First-principles data

Crystal & Symmetry & Method & Result \\
\hline
monoclinic UPa₂K₂Se₆ & C2/m & r2SCAN+rVV10 & energy above hull 51 meV/atom; cohesive energy 5.03 eV/atom; states at Fermi level 0.23 per eV per atom; unenhanced Sommerfeld coefficient 5.9 mJ/(mol K²); density 5.86 g/cm³; formation energy with spin-orbit coupling -1.579 eV/atom \\
monoclinic TlEuMnS$_{3}$ & P2$_{1}$/m, monoclinic & DFT-r2SCAN & energy above hull 30 meV/atom; cohesive energy 4.05 eV/atom; states at Fermi level 0.54 per eV per atom; unenhanced Sommerfeld coefficient 7.62 mJ/(mol K²); density 5.88 g/cm³; formation energy with spin-orbit coupling -1.300 eV/atom \\
orthorhombic CuPdS$_{2}$ & Pmna, orthorhombic & DFT-r2SCAN & energy above hull 35 meV/atom; cohesive energy 3.82 eV/atom; states at Fermi level 0.29 per eV per atom; unenhanced Sommerfeld coefficient 2.68 mJ/(mol K²); density 5.30 g/cm³ \\
tetragonal Yb$_{4}$As$_{2}$O & I4/mmm, tetragonal & DFT-r2SCAN & energy above hull 22 meV/atom; cohesive energy 4.28 eV/atom; states at Fermi level 0.14 per eV per atom; unenhanced Sommerfeld coefficient 2.31 mJ/(mol K²); density 9.28 g/cm³; formation energy with spin-orbit coupling -1.870 eV/atom \\
Cr2Fe3Al3 & Immm & DFT-r2SCAN & energy above hull 142 meV/atom; cohesive energy 4.04 eV/atom; states at Fermi level 0.54 per eV per atom; unenhanced Sommerfeld coefficient 10.24 mJ/(mol K²); density 5.96 g/cm³ \\
half-Heusler ZrRuSb & - & DFT-r2SCAN & energy above hull 60 meV/atom; cohesive energy 5.51 eV/atom; states at Fermi level 1.32 per eV per atom; unenhanced Sommerfeld coefficient 9.33 mJ/(mol K²); density 8.29 g/cm³; formation energy with spin-orbit coupling -0.661 eV/atom \\
hexagonal Pd$_{2}$AuZn$_{6}$ & P$\bar{6}$2m, hexagonal & DFT-r2SCAN & energy above hull 70 meV/atom; cohesive energy 2.57 eV/atom; states at Fermi level 0.28 per eV per atom; unenhanced Sommerfeld coefficient 6.03 mJ/(mol K²); density 10.07 g/cm³; formation energy with spin-orbit coupling -0.302 eV/atom \\
monoclinic Ba$_{7}$PtAu$_{4}$ & Cm, monoclinic & DFT-r2SCAN & energy above hull 21 meV/atom; cohesive energy 3.50 eV/atom; states at Fermi level 0.64 per eV per atom; unenhanced Sommerfeld coefficient 18.0 mJ/(mol K²); density 6.80 g/cm³; formation energy with spin-orbit coupling -0.679 eV/atom \\
LaRh2In5 & Immm & DFT-r2SCAN & energy above hull 51 meV/atom; cohesive energy 3.90 eV/atom; states at Fermi level 0.45 per eV per atom; unenhanced Sommerfeld coefficient 8.56 mJ/(mol K²); density 8.45 g/cm³ \\
rhombohedral Sc$_{2}$SbS & R3m, rhombohedral & DFT-r2SCAN & energy above hull 129 meV/atom; cohesive energy 4.89 eV/atom; states at Fermi level 0.56 per eV per atom; unenhanced Sommerfeld coefficient 5.32 mJ/(mol K²); density 4.73 g/cm³; formation energy with spin-orbit coupling -1.503 eV/atom \\
Y3RuAu2 & P4/mmm & DFT-r2SCAN & energy above hull 19 meV/atom; cohesive energy 5.00 eV/atom; states at Fermi level 0.56 per eV per atom; unenhanced Sommerfeld coefficient 7.98 mJ/(mol K²); density 9.65 g/cm³; formation energy with spin-orbit coupling -0.763 eV/atom \\
tetragonal MgTaCo$_{2}$ & P4/mmm, tetragonal & DFT-r2SCAN & energy above hull 7 meV/atom; cohesive energy 4.88 eV/atom; states at Fermi level 0.42 per eV per atom; unenhanced Sommerfeld coefficient 3.96 mJ/(mol K²); density 9.21 g/cm³; formation energy with spin-orbit coupling -0.102 eV/atom \\